Calculated properties

Q: What does TPSS give for Co2IrTa in P4/mmm?
A: The computed band gap is 0.00 eV.

Task: estimate the r2SCAN+U result for TiCoLi4O6 in C2/m.
Answer: computed band gap 1.73 eV

Task: estimate the HSE06@PBE result for the rutile tin dioxide (110) surface (film thickness 6.8 Å).
Answer: computed band gap 2.72 eV
Experiment gives bulk SnO2 (P42/mnm) a band gap of 3.5 eV (approximate).

Task: estimate the vdW-DF3-opt2 result for Au3AgO4 in P-1.
Answer: computed band gap 0.27 eV

Task: estimate the r2SCAN meta-GGA result for Os3Be in P63/mmc.
Answer: computed band gap 0.00 eV

Task: estimate the r2SCAN meta-GGA result for AuCu3-type YSn3 in Pm-3m.
Answer: computed band gap 0.00 eV

Q: What does HSE06 hybrid DFT give for Rb3BAs2 in C2/c?
A: The computed band gap is 2.12 eV.

Q: What does DD-RSH-CAM with spin-orbit coupling give for Rb2K2BeAs2 in R-3m?
A: The computed band gap is 2.33 eV.